First-principles data

BaCe(CO3)2F (space group R-3m); HSE06; sizes of the largest moments within atomic spheres (Ce): 0.94 μB
TiRh2Pd (space group P4/mmm); r2SCAN; permittivity at 633 nm (ε1): 3.1; permittivity at 633 nm (ε2): 46
Cs1 F6 Mg1 Pd1 (space group Imma); r2SCAN; electron mass (along c): 3.1 m_e; electron mass (along a): 7.8 m_e
Cs3 O4 P1 (space group Pnma); r2SCAN; energy above hull: 0.0 meV/atom; cohesive energy: 4.45 eV/atom; density: 4.63 g/cm³